First-principles data

Crystal; Symmetry; System; Theory; Remark; Surface energy per unit area [J/m^2]
VWMo2; Fm-3m; (110) surface, ending in VWMo2 over VWMo2; r2SCAN; -; 3.17
niobium(IV) iodide(130) slab; No. 36; -; r2SCAN+rVV10; -; 0.26
ordered Cs0.5Rb0.5CdBr3(21-31) slab; No. 155; -; r2SCAN+rVV10; perhaps lowered by a distortion; 0.32
Pt5Ti(100) slab; No. 65; d_slab = 3.9 Å; r2SCAN; -; 2.25
C6H5O4N3(011) slab; No. 14; -; r2SCAN+rVV10; -; 0.17
BiMgO(PO4); P21/c; (101) surface; r2SCAN; -; 0.76
A15 PtNb3(221) slab; -; -; r2SCAN; -; 2.65
AgPdZrMg(110) slab; No. 216; d_slab = 9.3 Å; r2SCAN+SOC; -; 1.32
Ti5Se4; I4/m; (001) surface, 6.9 Å film; PET-OMat-S (machine-learned potential); -; 1.18
CuCs2BrCl6(100) slab; No. 139; d_slab = 11.2 Å; r2SCAN; -; 0.13
Ti4NdSr2NaO12(211) slab; No. 111; -; r2SCAN+rVV10; -; 1.45
Co6HfSi6(10-11) slab; No. 191; d_slab = 11.0 Å; HSE06; doubtful: it includes the strain energy of another functional's geometry; 2.35
CuAuYSi2(100) slab; No. 119; d_slab = 12.1 Å; HSE06; doubtful: it includes the strain energy of another functional's geometry; 1.52
TaTiC2(100) slab; No. 123; terminated by a half layer of TaC over TiC; r2SCAN; -; 2.62
AuSb2F12(001) slab; No. 2; terminated by F over F and SbF; r2SCAN+rVV10; -; 0.14
In2BrCl2; P4/mmm; (210) surface; r2SCAN+rVV10; perhaps lowered by a distortion; 0.07
Ga2Mg4Sr(010) slab; No. 65; terminated by 2 Mg over Ga; r2SCAN; -; 0.80
Y2RhAl4Ge2; I4/mmm; (001) surface, 9.8 Å film; LDA; doubtful: it includes the strain energy of another functional's geometry; 1.11
phosphoryl dibromide fluoride(110) slab; No. 14; -; r2SCAN+rVV10; -; 0.12
osbornite (titanium(III) nitride); -; (110) slab, terminated by a half layer of TiN over TiN; r2SCAN; -; 2.27
BiCs3S4(021) slab; No. 62; -; r2SCAN; -; 0.15
V2La5O12(100) slab; No. 5; terminated by 2 La over 4 O; r2SCAN+U; -; 1.18
In2Sc4O9(01-13) slab; No. 165; -; r2SCAN; -; 1.52
In3SnGeBiAs2(0001) slab; No. 160; -; r2SCAN; -; 0.51
Bi3OsTh4(010) slab; No. 13; -; r2SCAN+rVV10; -; 1.03
AgAu(001) slab; No. 74; d_slab = 14.2 Å; MS-B86bl; doubtful: it includes the strain energy of another functional's geometry; 0.98
Ga2Sc5Sb2(100) slab; No. 64; -; r2SCAN; -; 0.72
pyrite-type osmium(IV) sulfide(111) slab; -; -; r2SCAN+rVV10; -; 2.10
IrMnHf2(110) slab; No. 123; d_slab = 6.7 Å; PBEsol; -; 2.38
Y2Ni5B4; C2/m; (001) surface, no spin; r2SCAN; -; 1.71
S6As4O6(11-23) slab; No. 166; -; r2SCAN+rVV10; -; 0.17
CdCaSeS(10-14) slab; No. 160; -; r2SCAN+rVV10; -; 0.53